First-principles data

At the r²SCAN+rVV10 level, Tl2Y2PaS6 (C2/m) shows a ΔE<sub>f</sub> of -1.75 eV per atom.